Q: What does PET-MAD-S 1.6 (machine-learned potential) give for TiMoGe2 [P4mm]?
A: The unit-cell volume (4 atoms) is 62.17 Å³.

Task: estimate the GGA-PBEsol result for ZrCo6Ge4Si2 [P-6m2].
Answer: unit-cell volume 161.2 Å³, number of formula units Z 1 and volume per atom 12.40 Å³

Task: estimate the MACE-MPA-0 (machine-learned potential) result for AuAgPd2In [Cm].
Answer: unit-cell volume 178.3 Å³ and number of atoms in the cell 10

Task: estimate the SevenNet-0+D3(BJ) (machine-learned potential) result for Au2Al2Se3Te [C2] (remark: doubtful: it relaxed to a cell whose proportions differ from the given one's by over 8%).
Answer: unit-cell volume 384.1 Å³ and number of formula units Z 2